Crystal  Symmetry  System  experimental value  Theory  Remark  Result
Ti2Be2C3  P63/mmc  -  -  r2SCAN  -  ħω_p (r²SCAN) 3.51 eV; ρ(300 K) for 8 nm × 8 nm wire from r2SCAN 48.2 uOhm cm; phonon contribution to the resistivity at 77 K (Ziman formula, r2SCAN meta-GGA) 1.95 uOhm cm; r2SCAN Drude scattering time τ at 300 K 13.1 fs; relative temperature coefficient of the electron-phonon resistivity, d(ln ρ)/dT, at 300 K 0.462 % per K; resistivity ratio of the least conductive to the most conductive direction at the r2SCAN level 1.67
RuPt intermetallic  P4/mmm, tetragonal  on the lattice of FePt  -  AM05  -  lowest Γ-point phonon frequency excluding acoustic modes (imaginary reported as negative) 191.3 cm-1
WTaAl10 intermetallic  P312, trigonal  -  -  PET-OMat-S (machine-learned potential)  without LO-TO splitting  highest phonon wavenumber at q = 0 (without LO–TO splitting) 374 cm-1
Dy2Mo3Si4 (dysprosium molybdenum silicide)  P2_1/c, monoclinic  -  -  r2SCAN  -  mean net atomic charge of Dy from Bader analysis 1.43 e; mean net atomic charge of Mo from Bader analysis 0.20 e; mean net atomic charge of Si from Bader analysis -0.87 e
Zn3SO2  Pm  -  -  r2SCAN  -  average volume per atom 14.1 Å3/atom
Al1 As1 O4  P2_1, monoclinic  -  Al1 As1 O4 (trigonal, P3121): refractive index 1.596 (at 589.6 nm)  PBEsol  -  lowest Γ-point phonon frequency excluding acoustic modes (imaginary reported as negative) -37.32 cm-1; average ε∞ 2.394; static refractive index n(0) averaged over directions 1.547
SrAg2Bi2 intermetallic  P4/nmm, tetragonal  -  -  r2SCAN  with spin-orbit coupling  formation energy with respect to competing phases 63 meV/atom
(C4H8N10)Cl2·2H2O  P-1  -  -  r2SCAN+rVV10  -  effective mass of electrons 11.00 m0
RhPd2As6  Pbca  -  -  r2SCAN  -  heat of formation -0.39 eV atom⁻¹
Cs4HfSe4  I-42m  -  -  r2SCAN+rVV10  -  heat of formation -1.53 eV atom⁻¹
Y3Bi2S (yttrium bismuth sulfide)  P-3m1, trigonal  -  -  r2SCAN+rVV10  metallic, and in good metals electrons carry most of the heat  K/G 1.63; P-wave velocity VP 4.20 km/s; vt 2.44 km/s; average acoustic velocity 2.70 km/s; Debye characteristic temperature 267 K; minimal lattice thermal conductivity (k_min) 0.55 W/(m K)
SrCu(OH)4·H2O  P2/c, monoclinic  -  -  r2SCAN  -  mean Sr on-site force constant 121 N/m; mean Cu on-site force constant 260 N/m; mean O on-site force constant 403 N/m; mean H on-site force constant 272 N/m
Cs2Sc2PaTe6 (cesium scandium protactinium telluride)  C2/m, monoclinic  -  -  r2SCAN+rVV10  -  average volume per atom 39.5 Å3/atom
luzonite-type In3GaAs4  P-43m  -  -  r2SCAN+rVV10  -  per-axis rms displacement of In atoms from equilibrium at 0 K 0.041 Å; per-axis rms displacement of Ga atoms from equilibrium at 0 K 0.045 Å; per-axis rms displacement of As atoms from equilibrium at 0 K 0.042 Å
WZnAl2 intermetallic  I4/mmm, tetragonal  -  -  r2SCAN  -  B0 165 GPa
cubic SiC2N4(111) on top of cubic Rb2Se(111)  -  -  -  r2SCAN+rVV10  -  shortest interatomic distance across the interface 2.21 Å